Computed values

Within PBEsol, Nb3TiN3 (space group Immm, No. 71) is found to have a unit cell volume of 159.5 Å³, a number of atoms in the cell of 14 and a volume per atom of 11.39 Å³.
CdIn2GeO6 (space group R-3) was studied in LDA, where its conventional cell volume (hexagonal axes, 30 atoms) equals 351.5 Å³.
MnP-type NiGe was studied in PBE, where its cell volume V (8 atoms) equals 109.8 Å³.
MgAs2O5 (space group P-1, No. 2) was studied in r2SCAN, where its unit cell volume equals 233.1 Å³ and its number of atoms in the cell equals 16.
Within PBEsol, RbHTe (space group P21/m) is found to have a unit cell volume (6 atoms) of 197.1 Å³ and a volume per atom of 32.86 Å³.
BaSr2CaS4 (space group P2/m, No. 10) was studied in r2SCAN+rVV10, where its volume of the unit cell (8 atoms) equals 220.6 Å³.
MgZn2Se2Te (space group P3m1, No. 156) was studied in r2SCAN, where its volume of the unit cell (Z = 1) equals 155.8 Å³.
Within MACE-MPA-0 (machine-learned potential), TiTe2 (space group Fd-3m) is found to have a unit cell volume (Z = 16) of 1352 Å³ and a volume per atom of 28.16 Å³.
Within PBEsol, YAg2In (space group I4/mmm, No. 139) is found to have a volume of the unit cell (Z = 2) of 162.8 Å³.
Ta4Nb3Te14 (space group Ama2, No. 40) was studied in r2SCAN+rVV10, where its volume of the unit cell equals 2426 Å³ and its number of atoms in the cell equals 84.
Within PBEsol, Na6Si3OS8 (space group P21/c) is found to have a volume of the conventional unit cell of 1568 Å³ and a number of formula units Z of 4.
Within r2SCAN+rVV10, Y2IrTe (space group R-3m, No. 166) is found to have a cell volume V (hexagonal axes) of 314.3 Å³ and a number of formula units Z of 3.